First-principles data

Y₃NiAu [C2/m]
functional: DFT-r2SCAN
net magnetization: 0.07 μB/atom

C₁₁H₉Br₃Cu₂N₂O₂ [P-1]
functional: r²SCAN+rVV10
net magnetization: 0.07 μB/atom

Pt₂Cu₃ [R-3m]
functional: DFT-r2SCAN
net magnetization: 0.00 μB/atom

lanthanum orthoferrite perovskite [Pnma]
functional: DFT-r2SCAN
remark: in its own antiferromagnetic order
net magnetization: 0.00 μB/atom
experiment: saturation moment per atom 0.0088 μB (orthorhombic perovskite, single crystal, in a saturating field, weak ferromagnetic moment of canted antiferromagnet)

LaSbSiO₆ [P6₃22]
functional: DFT-r2SCAN
net magnetization: 0.00 μB/atom

PbBi6O12 [R-3]
functional: r²SCAN+rVV10
remark: the magnetic order is undecided
net magnetization: 0.10 μB/atom

Sc3InO6 [Ia-3]
functional: DFT-r2SCAN
net magnetization: 0.00 μB/atom

NaBa₄Al₂B₈O₁₈Br₃ [P4₂nm]
functional: r²SCAN0
net magnetization: 0.00 μB/atom

PbMgNiO₄ [Imma]
functional: r²SCAN+U
net magnetization: 0.00 μB/atom

Cs₂Ag(CO₃)₂ [C2/m]
functional: DFT-r2SCAN
net magnetization: 0.00 μB/atom

Na₄PdTi₃S₈ [Pm]
functional: DFT-r2SCAN
net magnetization: 0.08 μB/atom

YAu2 [I4/mmm]
functional: DFT-r2SCAN
net magnetization: 0.00 μB/atom